DFT results

| crystal | space group | method | result |
|---|---|---|---|
| CdHgSSe | P3m1 | PW91 | conventional cell volume (4 atoms) 115.1 Å³ |
| hexagonal close-packed lutetium | - | GGA-PBE | conventional cell volume (2 atoms) 58.39 Å³; volume per atom 29.20 Å³ |
| montroydite (HgO) | Pnma | PET-OMAD-S+D3(BJ) (machine-learned potential) | conventional cell volume (Z = 4) 122.9 Å³; volume per atom 15.37 Å³ |
| CuAuSn | I4/mmm | MACE-MPA-0 (machine-learned potential) | conventional cell volume (Z = 4) 226.5 Å³; volume per atom 18.88 Å³ |
| Mg2AgGaSe4 | I-42m | r2SCAN+rVV10 | conventional cell volume 404.1 Å³; number of atoms in the cell 16 |
| Y2O3 | P-421c | r²SCAN | conventional cell volume (Z = 4) 356.4 Å³ |
| C8H12N8O5 | P-1 | r2SCAN+rVV10 | conventional cell volume 562.3 Å³; number of atoms in the cell 66 |
| calcium pyroarsenate (Ca2As2O7) | C2/c | r²SCAN | conventional cell volume (Z = 4) 630.5 Å³ |
| wurtzite-derived zinc antimony nitride | Cmc21 | HSE06 | conventional cell volume 312.2 Å³; number of atoms in the cell 24; volume per atom 13.01 Å³ |
| zinc-blende gallium antimonide | F-43m | PET-MAD-S 1.6 (machine-learned potential) | conventional cell volume 231.3 Å³; number of atoms in the cell 8 |
| Li2RhCdSn | R3m | r2SCAN+rVV10 | conventional cell volume (hexagonal axes, Z = 3) 247.7 Å³; volume per atom 16.51 Å³ |
| Ca3Al2Ge2 | C2/m | r²SCAN | conventional cell volume (Z = 2) 350.8 Å³ |